Computed values

PET-MAD-S 1.6 (machine-learned potential) gives intermetallic AuCu₂In₄ [C2/m, no. 12] a unit cell volume of 289.2 Å³ and a number of atoms in the cell of 14.
PET-OMat-S (machine-learned potential) predicts that Zn₂STe [R3m, no. 160] has a unit cell volume (hexagonal axes) of 297.5 Å³, a number of formula units Z of 3 and a volume per atom of 24.80 Å³.
DFT (r2SCAN) predicts that ZrGeSiN₄ [Cm, no. 8] has a volume of the unit cell of 309.6 Å³ and a number of atoms in the cell of 28.
DFT (r2SCAN) gives LaNi2AsN [Cmcm] a conventional cell volume of 291.4 Å³ and a number of formula units Z of 4.
r2SCAN+rVV10 predicts that CsCl-type PdIn has a cell volume V of 34.38 Å³, a number of formula units Z of 1 and a volume per atom of 17.19 Å³.
PET-OMAD-S (machine-learned potential) predicts that Al₂TaSbO₈ [P2, no. 3] has a cell volume (Z = 1) of 120.7 Å³.
DFT-PBEsol predicts that GeSi₃ [C2/m, no. 12] has a unit cell volume of 330.3 Å³ and a number of formula units Z of 4.
PET-MAD-S 1.6 (machine-learned potential) predicts that η-AuSn₄ [Ccce, no. 68] has a volume of the unit cell (20 atoms) of 511.7 Å³.